## NiGa3 (P-3m1)
r2SCAN results
atomic volume: 15.9 A^3/atom

## Cu1 Li2 Sb1 (P63/mmc, hexagonal)
PET-OMAD-S (machine-learned potential) results
frequency of the lowest Γ-point optical mode (negative values denote imaginary frequencies): -104.9 cm^-1

## MoTcRh2 (I-4m2)
isotropic Eliashberg theory in PBEsol results
superconducting critical temperature Tc from the isotropic Eliashberg equations: 8.3 K

## H1 In1 Zr3 (Pm-3m, cubic)
isotropic Eliashberg theory in PBEsol results
superconducting critical temperature Tc from the isotropic Eliashberg equations: 2.8 K

## RuNiSi4 (P4/mmm)
MACE-MPA-0 (machine-learned potential) results
remark: doubtful: it relaxed to a cell whose proportions differ from the given one's by over 8%
frequency of the lowest Γ-point optical mode (negative values denote imaginary frequencies): 93.08 cm^-1

## Li2 Mg2 S3 (R-3m, rhombohedral), gap: HSE06, wavelength: 589, thickness: 500
r2SCAN with independent particles and HSE06's gap, at 589 nm results
refractive index n at 589 nm (below the direct band gap): 2.21
refractive-index anisotropy Δn at 589 nm (when below the direct energy gap): 0.004

## F9 Fr9 Mn2 O2 (Cmcm, orthorhombic)
r2SCAN+U results
density: 6.84 g/cm^3
energy relative to competing phases: 30 meV per atom

## copper(100) slab
PBE results
work function Φ: 4.54 eV
experimental value: work function 4.5 eV (single crystal, (100) face)